Y₂Au₆Ga (P3̄m1) by r2SCAN meta-GGA => cell volume (9 atoms) 181.2 Å³
Ta2Ru3IrAl2 (P4mm) by PET-OMAD-S (machine-learned potential) => cell volume (8 atoms) 115.5 Å³, volume per atom 14.44 Å³
Sn2C (P-3m1) by r2SCAN meta-GGA => cell volume 2030 Å³, number of atoms in the cell 72, volume per atom 28.20 Å³
NaBaI3 (R-3) by r2SCAN+rVV10 => cell volume (hexagonal axes, 30 atoms) 1351 Å³, volume per atom 45.04 Å³
Nb₄VC₄ (I4/m) by r2SCAN meta-GGA => cell volume (Z = 2) 214.4 Å³
BaPbTiSnO6 (I-4) by DFT (PBEsol) => cell volume 260.3 Å³, number of formula units Z 2
MgI (P6₃/mmc) by r2SCAN+rVV10 => cell volume (Z = 4) 291.5 Å³, volume per atom 36.44 Å³
cubic K₂SnBr₆ (Fm3̄m) by r2SCAN+rVV10 => cell volume 1156 Å³, number of formula units Z 4
MgHfIrTl (F-43m) by rSCAN => cell volume 288.4 Å³, number of formula units Z 4
Gd₄C₂H₂Se (R3m) by r2SCAN meta-GGA => cell volume (hexagonal axes) 455.0 Å³, number of formula units Z 3
Ca₃Al₃TaSi₂O₁₄ (P321) by HSE06 hybrid DFT => cell volume (Z = 1) 274.4 Å³
SrCu₂Se₆ (Pnnm) by r2SCAN+rVV10 => cell volume 416.9 Å³, number of atoms in the cell 18, volume per atom 23.16 Å³
CaAgO₂ (C2/m) by HSE06 hybrid DFT => cell volume (16 atoms) 217.1 Å³, volume per atom 13.57 Å³
Sc₂SbSe (R3m) by DFT (PBEsol) => cell volume (hexagonal axes, Z = 3) 269.3 Å³
CdSiAsP (I2₁2₁2₁) by r2SCAN meta-GGA => cell volume (Z = 4) 360.7 Å³, volume per atom 22.55 Å³
Ni3PtGa3Al (R3) by r2SCAN meta-GGA => cell volume (hexagonal axes) 310.1 Å³, number of atoms in the cell 24, volume per atom 12.92 Å³
ordered Mg₀.₂₅Hg₀.₂₅Zn₀.₅S (I4̄) by r2SCAN meta-GGA => cell volume 347.7 Å³, number of atoms in the cell 16
AuMnO₂ (R3̄m) by DFT (PBEsol) => cell volume (hexagonal axes, Z = 3) 145.8 Å³, volume per atom 12.15 Å³
Lu₄Se₅S (Pm) by PET-MAD-S 1.6 (machine-learned potential) => cell volume 268.4 Å³, number of formula units Z 1
kesterite Na₂ZnSnS₄ by r2SCAN meta-GGA => cell volume (Z = 2) 393.1 Å³
LaIrGe₂ (Cmcm) by r2SCAN meta-GGA => cell volume (Z = 4) 335.2 Å³, volume per atom 20.95 Å³
Hf₂FePtSb₂ (I4̄2d) by r2SCAN meta-GGA => cell volume (24 atoms) 476.6 Å³
LiScSnO₄ (Imma) by r2SCAN meta-GGA => cell volume (28 atoms) 343.0 Å³, volume per atom 12.25 Å³
Ti₆O (P3̄1m) by r2SCAN meta-GGA => cell volume 106.6 Å³, number of atoms in the cell 7